Q: What does DFT-r2SCAN give for Nd$_{2}$Rh$_{3}$CuGe$_{4}$ (No. 21)?
A: The unit cell volume is 358.8 Å³, the number of formula units Z is 2 and the volume per atom is 17.94 Å³.

Q: What does DFT-PBE give for CuAl$_{7}$ (No. 166)?
A: The unit cell volume (hexagonal axes) is 379.8 Å³ and the number of atoms in the cell is 24.

Task: estimate the DFT-r2SCAN result for Pd$_{4}$Au$_{2}$Ga (No. 1).
Answer: unit cell volume (Z = 2) 219.2 Å³

Task: estimate the DFT-PBEsol result for Ag$_{2}$In (No. 194).
Answer: unit cell volume 112.7 Å³ and number of atoms in the cell 6

Q: What does DFT-HSE06 give for Ta$_{3}$VNb$_{2}$Ru$_{2}$ (No. 69)?
A: The unit cell volume (Z = 4) is 512.1 Å³ and the volume per atom is 16.00 Å³.

Q: What does DFT-r2SCAN give for SrNi$_{5}$P$_{2}$ (No. 12)?
A: The unit cell volume is 223.0 Å³ and the number of atoms in the cell is 16.

Q: What does DFT-PBE give for RbGd$_{2}$F$_{7}$ (No. 227)?
A: The unit cell volume (80 atoms) is 1437 Å³.

Task: estimate the SevenNet-0+D3(BJ) (machine-learned potential) result for KLaZr$_{2}$O$_{6}$ (No. 123).
Answer: unit cell volume (10 atoms) 143.5 Å³

Q: What does DFT-PBE give for ScAlN$_{2}$ (No. 187)?
A: The unit cell volume (4 atoms) is 47.53 Å³ and the volume per atom is 11.88 Å³.

Task: estimate the r2SCAN+U result for Sr$_{3}$Bi$_{2}$Fe$_{2}$O$_{9}$ (No. 12).
Answer: unit cell volume 479.4 Å³ and number of formula units Z 2

Task: estimate the DFT-PBE result for PtPd$_{3}$CuAl$_{3}$ (No. 99).
Answer: unit cell volume 114.8 Å³ and number of formula units Z 1

Q: What does DFT-r2SCAN give for Sc3CuAl3 (Imm2)?
A: The unit cell volume is 262.5 Å³ and the number of formula units Z is 2.

Q: What does r2SCAN+rVV10 give for stannite CuZn2GaSe4 (I-42m)?
A: The unit cell volume (16 atoms) is 351.4 Å³.

Q: What does revPBE+D3(BJ) give for SiGe3 (P3m1)?
A: The unit cell volume is 177.0 Å³, the number of formula units Z is 2 and the volume per atom is 22.13 Å³.

Task: estimate the AM05 result for Ni$_{3}$Cu (No. 47).
Answer: unit cell volume (4 atoms) 42.23 Å³

Q: What does DFT-r2SCAN give for V$_{2}$MnPd$_{6}$ (No. 12)?
A: The unit cell volume is 263.7 Å³ and the number of formula units Z is 2.